Simulation summary

AgPd2Zn3 (No. 123) / r2SCAN meta-GGA / ħω_p (intraband, unscreened): 7.44 eV / minimum Drude plasma frequency over polarization directions: 6.99 eV / localized surface plasmon resonance quality factor −ε1/ε2 at 633 nm: 2.2 / solar absorptivity of the opaque material: 23 % / fraction of daylight transmitted by a 10-nm-thick film: 50 % / hyperbolic spectral bandwidth Δ(ħω): 0.00 eV
Al7C3N3 (No. 186) / r2SCAN meta-GGA / ħω_p (intraband, unscreened): 1.60 eV / minimum Drude plasma frequency over polarization directions: 0.11 eV / ħω of the lowest plasmon: 0.97 eV / optical transparency window width ΔE above the plasmon: 3.23 eV / solar absorptivity of the opaque material: 81 % / fraction of daylight transmitted by a 10-nm-thick film: 88 %